At the PET-MAD-S 1.6 (machine-learned potential) level, AgSc2Zn in P4/mmm, No. 123 (remark: without LO-TO splitting) shows a top zone-centre optical mode of 210 cm-1.
According to HSE12, B19 PdTi (-1.2% biaxial strain in the (100) plane) (remark: without LO-TO splitting) has a top zone-centre optical mode of 254 cm-1.
At the MACE-MPA-0+D3(BJ) (machine-learned potential) level, ordered MgGe0.5Si0.5N2 in I-4, No. 82 (remark: without LO-TO splitting) shows a top zone-centre optical mode of 803 cm-1.
At the r2SCAN+rVV10 level, BaBi2MgSr in Cmc21, No. 36 (remark: without LO-TO splitting) shows a top zone-centre optical mode of 230 cm-1.
According to PET-OMat-S (machine-learned potential), Al4Ir2Rh in R-3m, No. 166 (remark: without LO-TO splitting) has a top zone-centre optical mode of 350 cm-1.
According to PET-OMat-S (machine-learned potential), ordered CdS0.4Se0.2Te0.4 in R3m, No. 160 (remark: without LO-TO splitting) has a top zone-centre optical mode of 270 cm-1.
At the r2SCAN+rVV10 level, Ba2BiInS5 in Cmc21, No. 36 (remark: without LO-TO splitting) shows a top zone-centre optical mode of 345 cm-1.
According to PET-OMat-S (machine-learned potential), Cu2Ge2U in P4/nmm, No. 129 (remark: without LO-TO splitting) has a top zone-centre optical mode of 268 cm-1.
According to DFT-r2SCAN, MgO6Zn5 in P-3m1, No. 164 (-0.5% uniaxial strain along [0001]) (remark: without LO-TO splitting) has a top zone-centre optical mode of 618 cm-1.
At the r2SCAN+rVV10 level, F4H3NZr in P-1, No. 2 (remark: without LO-TO splitting) shows a top zone-centre optical mode of 3572 cm-1.
At the GFN1-xTB (tight binding) level, AlBGaInP4 in Pm, No. 6 (remark: without LO-TO splitting) shows a top zone-centre optical mode of 531 cm-1.
According to DFT-PBEsol, ordered In0.5Al0.5P0.25Sb0.75 in P3m1, No. 156 (on the lattice of In2Ga2PSb3) (remark: without LO-TO splitting) has a top zone-centre optical mode of 408 cm-1.